Computed values

OsCrO4 (space group C2/m) by PBE+U → volume of the conventional unit cell (Z = 4) 256.8 Å³
BiMg8Sc15O32 (space group R-3m) by r2SCAN0 → unit-cell volume (hexagonal axes, 168 atoms) 2018 Å³
YLuS2Te (space group C2) by r²SCAN → unit-cell volume 292.7 Å³, number of atoms in the cell 10
Li3SO4F (space group P-43m) by TPSS → unit cell volume (9 atoms) 92.97 Å³
zinc-blende tin carbide (space group F-43m) by optB88-vdW → unit cell volume 136.0 Å³, number of formula units Z 4, volume per atom 17.00 Å³
Ti6TaC7 (space group R-3) by r²SCAN → volume of the conventional unit cell (hexagonal axes, 42 atoms) 432.2 Å³
K2PtCl6-type rubidium hexachlorotitanate by WC → volume of the conventional unit cell 983.9 Å³, number of formula units Z 4
NbMo3S8 (space group Pmm2) by LDA → cell volume V (12 atoms) 205.3 Å³, volume per atom 17.11 Å³
titanium monocarbide (space group P-6m2) by MACE-MPA-0 (machine-learned potential) → unit-cell volume (Z = 1) 21.39 Å³
TiNbCSi (space group R3m) by SevenNet-l3i5 (machine-learned potential) → conventional cell volume (hexagonal axes) 162.4 Å³, number of formula units Z 3, volume per atom 13.53 Å³
α-lead monoxide by r2SCAN+rVV10 → unit-cell volume (4 atoms) 78.77 Å³
half-Heusler hafnium nickel tin (space group F-43m) by r2SCANh → cell volume V (12 atoms) 223.1 Å³, volume per atom 18.59 Å³
SrLuCuCoO5 (space group P4mm) by r2SCAN+rVV10 → volume of the unit cell (Z = 1) 106.0 Å³, volume per atom 11.78 Å³
sodium digermanate (space group C2/m) by PBEsol → volume of the conventional unit cell 237.7 Å³, number of atoms in the cell 18
AlB3P4 (space group C2/m) by PBE+D3(BJ) → unit-cell volume (32 atoms) 496.5 Å³, volume per atom 15.51 Å³
As2Te (space group P-3m1) by r2SCAN+D4 → unit cell volume (9 atoms) 225.8 Å³